First-principles data

compound & symmetry & system & functional & result \\
\hline
InScSeS & R3m, No. 160 & - & r2SCAN shifted to the HSE06 gap & RI at 589 nm (polarization ⊥ c) 3.45; refractive index at 589 nm for light polarized along c 3.56 \\
damiaoite (In2Pt) & - & shear strain of +4.5% between the [110] and [001] directions & HSEsol & calculated electronic band gap 0.00 eV \\